Simulation summary

GdSi2 (space group Fd-3m) | r2SCAN | cell volume V: 425.3 Å³ | number of formula units Z: 8
CaYPS (space group R3m) | PET-MAD-S 1.6 (machine-learned potential) | unit cell volume (hexagonal axes): 282.0 Å³ | number of formula units Z: 3 | volume per atom: 23.50 Å³
Heusler LiAg2Sn | r2SCAN | unit cell volume: 289.9 Å³ | number of formula units Z: 4
C15 Laves phase BaRh2 | LDA | conventional cell volume: 463.7 Å³ | number of atoms in the cell: 24 | volume per atom: 19.32 Å³
BaFeP (space group P4/nmm) | r2SCAN | unit cell volume: 148.6 Å³ | number of atoms in the cell: 6 | volume per atom: 24.76 Å³
MgZnBe6O8 (space group I-4m2) | r2SCAN | volume of the unit cell: 506.9 Å³ | number of formula units Z: 4
BeZn2O3 (space group Cmc21) | r2SCAN | unit cell volume (24 atoms): 236.1 Å³
Ge4Sn2S4TeSe (space group Cm) | HSE06 | unit cell volume (24 atoms): 578.0 Å³ | volume per atom: 24.08 Å³